Simulation summary

PBEsol predicts that Mo3RhPt2 (space group P4/mmm) has a mass density of 14.72 g/cm^3, an average distance from each atom to its closest neighbor of 2.699 Å, a cell length a of 2.699 Å, a c lattice constant of 12.09 Å and a ⟨d⟩ from the Mo site to its 12 NNs of 2.750 Å.
r²SCAN gives Cu₃AcO₄ (space group Pm3̄n, no. 223) a mass density of 7.98 g/cm^3, a decomposition energy ΔE_d (compound minus competing phases) of 115 meV per atom, a crystal binding energy relative to isolated atoms of 4.83 eV atom⁻¹ and a N(E_F) of 0.35 per eV per atom.